Simulation summary

Formula  Symmetry  Case  Method  Remark  Result
GaZr2SbTe2  P-4m2  (001) surface  r2SCAN meta-GGA  -  surface energy 0.2 J/m2
CaPtGe  Pnma  -  r2SCAN meta-GGA  -  rise of the highest Raman-active line for 1% of linear compression 13.1 cm⁻¹
cubic ZnS(111)A/Sr2NBr(0001) interface  -  -  r2SCAN+rVV10  -  work of separation 0.921 J/m²; shortest distance across 2.42 Å; interface dipole -1.14 eV
aragonite CaCO3  Pnma  S on O's site, site 4c at 0.1 0.25 0.58  r2SCAN with HSE06 band edges  further charges may be stable  zero phonon line (electron capture at charge +1) 5.11 eV; relaxation energy (electron capture at charge +1) 1.15 eV; mean phonon energy (electron capture at charge +1) 73 meV; lower bound on the Huang Rhys factor (electron capture at charge +1) 15.7; classical barrier to nonradiative capture (electron capture at charge +1) 3.41 eV; emission peak if radiative (electron capture at charge +1) 3.96 eV
Ba0.892Ca0.108O  No. 225  random solid solution  r2SCAN meta-GGA  -  mixing energy 35.0 meV/atom; interaction parameter 0.728 eV per shared site; density 5.78 g/cm³; volume above Vegard's law 0.6 %
Y2CuP2O  C2/m  -  r2SCAN meta-GGA  -  energy above hull 34 meV/atom; cohesive energy 5.54 eV/atom; density 5.07 g/cm³
perovskite BaSnO3  -  -  an optimally tuned hybrid (PBE-based, with a spin-orbit correction)  -  computed excess of the least direct gap over the band gap, by the optimally tuned hybrid 0.38 eV
La2PdSi3  Pmm2  (001) plane strained biaxially by +1%  r2SCAN meta-GGA  without LO-TO splitting  highest zone-center phonon 395 cm-1
SiC2N6H12F6  C2/m  -  r2SCAN+rVV10 shifted to the HSE06 gap  -  refractive index at long wavelengths 1.48; electronic permittivity 2.20; refractive index at 589 nm 1.49; birefringence at long wavelengths 0.150; birefringence at 589 nm 0.158; Abbe number 62
amorphous O66.67Ge33.33  -  Si at the Ge position (Si_Ge), site average  HSE06 hybrid DFT  this method failed its lab check; a learned potential made the glass; only 3 of 6 sites gave a value; the carrier often lies away from the defect  transition level above valence band (-1/-2) 4.47 eV; transition level below conduction band (-1/-2) 0.69 eV
Au3SbSe4  I-42m  -  DFT-LDA  -  density of states within about 0.4 eV of the Fermi level 0.461 states/eV per atom
MgSiAs2(001)/SrGa4O7(100) interface  -  -  r2SCAN+rVV10 with HSE06 band edges  -  valence offset (film less substrate) 2.00 eV; conduction offset (film less substrate) -0.617 eV
La3Sc2S7  Cm  -  r2SCAN meta-GGA  -  states at the Fermi level per eV per atom of its element (La 5d) 0.20; states at the Fermi level per eV per atom of its element (La 4f) 0.048; states at the Fermi level per eV per atom of its element (Sc 3d) 0.35; states at the Fermi level per eV per atom of its element (S 3p) 0.016
La4Rh3 on Si(001)  -  -  r2SCAN with HSE06 band edges  this method failed its lab check  electron barrier 0.46 eV; hole barrier 0.66 eV
MnNi2Rh3  Cmmm  -  r2SCAN meta-GGA  -  mean Bader basin volume (Mn) 9.8 Å³; mean Bader basin volume (Ni) 10.7 Å³; mean Bader basin volume (Rh) 15.0 Å³
hexagonal tungsten bronze-type AlF3  -  Ge at the Al position (Ge_Al), 8d site (0.25, 0.25, 0)  r2SCAN with HSE06 band edges  -  emission width at 300 K (hole capture at charge 0) 1.09 eV